monoclinic Be$_{2}$GeO$_{4}$ (Pc) was studied in the learned potential PET-MAD, at its own relaxed structure and not DFT's, where its equilibrium volume predicted by a machine-learned interatomic potential equals 9.29 Å³ per atom, its MLIP formation energy (MLIP-relaxed structures) equals -2.447 eV/atom and its MLIP energy above competing phases (MLIP-relaxed structures) equals 56 meV atom⁻¹.

Mn2Ge3 (Cmcm) was studied in the learned potential PET-OMATPES, at its own relaxed structure and not DFT's, where its equilibrium volume predicted by a machine-learned interatomic potential equals 18.26 Å³ per atom, its MLIP formation energy (MLIP-relaxed structures) equals 0.039 eV/atom and its MLIP energy above competing phases (MLIP-relaxed structures) equals 229 meV atom⁻¹.